Calculated properties

Task: estimate the GGA-PBEsol result for Cr substituting for Ag (site 2 of 2) in 4H-Ag (space group P63/mmc) (1 in 36).
Answer: DOS within ~0.4 eV of E$_F$ 0.303 states/eV per atom, spin polarization around the Fermi energy 3.98 %, net μ$_{spin}$ per cell 4.513 μ_B and largest on-site spin moment 3.882 μ_B

Task: estimate the DFT-LDA result for substitutional Sb (Sb$_\text{Cu}$) in Cu (copper) (substitution level 1/27) (remark: doubtful).
Answer: DOS within ~0.4 eV of E$_F$ 0.325 states/eV per atom

Q: What does r²SCAN give for Fe on the Co site (Fe$_\text{Co}$) (site 1 of 5) in Ru$_3$Ir$_2$Co$_5$ (space group No. 156) (Fe doping level: 6.67%)?
A: The DOS within ~0.4 eV of E$_F$ is 0.939 states/eV per atom, the spin polarization around the Fermi energy is -26.13 %, the net μ$_{spin}$ per cell is 29.3 μ_B and the largest on-site spin moment is 2.928 μ_B.

Task: estimate the r2SCAN+rVV10 result for a neutral Te vacancy (V$_\text{Te}$) (site 4 of 6) in BiSb$_2$GaTe$_6$ (space group No. 8) (supercell size: 30 atoms) (remark: doubtful: the average over energy may be far from the value at the Fermi level itself, and can even change the other way).
Answer: DOS within ~0.4 eV of E$_F$ 0.282 states/eV per atom